[r2SCAN+U+rVV10 shifted to the HSE06 gap] KCaCoCl5 (C2/c): static refractive index n(0) = 1.64, optical dielectric constant = 2.68, RI at 589 nm = 1.66, long-wavelength Δn = 0.019, double refraction for 589 nm light = 0.020, Vd = 42
[r2SCAN+rVV10] Pb2H2Cl4 (P21/c): mean distance between the Pb site and its first-shell neighbors = 2.445 angstrom
[r2SCAN] tetragonal GaRhLa (P4/nmm): electronic DOS at the Fermi energy = 0.81 per eV per atom
[r2SCAN+rVV10] rhombohedral GaPdCaBa (R3m): incompressibility = 23 GPa
[r2SCAN+rVV10] La6AuS5 (C2/m): formation energy from the elements = -2.17 eV atom⁻¹
[HSE06] orthorhombic TiBaOF4 (Pca21): computed Eg^dir = 6.04 eV, computed E_gap with SO coupling = 6.03 eV, mass density = 4.21 g cm⁻³, ΔE vs. competing phases = 40 meV atom⁻¹
[r2SCAN+rVV10] orthorhombic Cs2SbAs2 (Fmmm): main component Vzz of the EFG tensor at Sb = -31.5 ×10²¹ V/m², electric field gradient asymmetry η at the antimony nucleus = 0.51, magnitude of the Sb quadrupole coupling constant = 414 MHz, highest Sb NQR frequency = 119 MHz, main component Vzz of the EFG tensor at As = -18.7 ×10²¹ V/m², electric field gradient asymmetry η at the arsenic nucleus = 0.59
[r2SCAN] Zr3Mn2Ni (P4/mmm) (remark: With all its spins parallel, the crystal lies 1.7 meV per spin above this order in r2SCAN, which is far less than in the model. So its spins don't follow the model, and none of these values can be relied on): AFM ordering temperature (TN) = 935 K, mean-field ordering temperature = 1100 K, Weiss temperature = 887 K, magnon band width = 290 meV, spin-wave velocity along the fastest direction = 36 km/s